First-principles data

CeMgPd (P-62m) / r2SCAN meta-GGA / 5d-projected local density of states at the Fermi level per eV per cerium atom: 1.26 / 4f-projected local density of states at the Fermi level per eV per cerium atom: 0.73 / 4d-projected local density of states at the Fermi level per eV per palladium atom: 0.11
CuPdTeO6 (C2/c) / r²SCAN+U / magnitude of the Cu spin magnetic moment with spin-orbit coupling: 0.76 μB
C20H36N4O10 (P-1) / r²SCAN+rVV10 / mean atomic volume: 8.2 Å^3/atom
AuGeAs (C2) / r2SCAN meta-GGA / formation energy from the elements: -0.10 eV atom⁻¹
MoP (molybdenum monophosphide) (P-6m2), +1.5% biaxial strain parallel to (0001), zero out-of-plane strain / DFT-LDA / average DOS within approximately ±0.2 eV of the Fermi level: 0.448 states/eV per atom / avg. Fermi velocity vF: 5.592 10⁵ m/s
GaAs (111)B/AlP (111)A heterojunction, lattice match 3 / r²SCAN+rVV10 with dielectric-dependent hybrid r²SCAN band edges (remark: not checked against measurements) / hole barrier from the film into the substrate: 1.31 eV
BaErAgTe3 (Cmcm) / r²SCAN+rVV10 shifted to the HSE06 gap (remark: 4f levels left out) / calculated energy difference ΔE (absorption onset minus band gap): 0.43 eV / E_onset (direct absorption, α = 10/μm): 2.99 eV / optical absorption coefficient for vertical transitions at a wavelength of 589 nm: 1.4 per μm / ideal solar conversion efficiency of a 0.5 micron thick PV cell without phonon-assisted absorption: 17.0 %
Sc2WO6 (P42/mnm), point defect Sc_i / r²SCAN with HSE06 band edges (remark: further charges may be stable) / spectral width of the emission at T = 300 K (h⁺ capture, initial q = +2): 0.68 eV
Ba3AlO4F (Pnma), (100) slab, outermost layer O (out of OF), subsurface F (out of OF), 2 Ba, Al, 2 O, Ba, O, O, Ba, 2 O, Al, 2 Ba, OF, OF and 2 Ba, from the bulk band edges / r2SCAN meta-GGA / surface ionization potential: 4.70 eV
NiAl (110)/BiFeO3 (11-20) interface / r²SCAN+rVV10 (remark: this method failed a lab check: work of separation) / interface separation energy: 1.89 J m⁻²
SrGa2Te4 (Cccm) / r²SCAN+rVV10 / Pugh's ratio B/G: 1.58 / compressional wave velocity: 3.13 km s⁻¹ / shear sound velocity: 1.83 km s⁻¹ / average sound velocity: 2.03 km s⁻¹ / θ_Debye: 189 K / minimal lattice thermal conductivity (k_min): 0.37 W m⁻¹ K⁻¹
ordered Sr0.5Ca0.5Br2 (Cmmm) / r2SCAN meta-GGA / orientationally averaged effective hole mass (harmonic average): 1.880 mₑ
GaBNSb (P3m1), under biaxial strain of +3.6% in the (0001) plane / HSE06 hybrid DFT / calculated energy gap: 0.00 eV
Ti8PdSn2 (C2/m) / r2SCAN meta-GGA / C44: 80.3 GPa / C55: 40.5 GPa / C66: 34.4 GPa / C15: -1.0 GPa / C25: 23.4 GPa / C35: -21.2 GPa
Ba2GaSn3 (Pmm2) / r2SCAN meta-GGA / electronic density of states at the Fermi level N(EF): 0.56 per eV per atom
Ti6Si2B (P-62m), dilute point defect O_B / r2SCAN meta-GGA (remark: with a chemical potential of -1.97 eV for the replaced atom) / heat of solution ΔH_sol from the pure element: -4.67 eV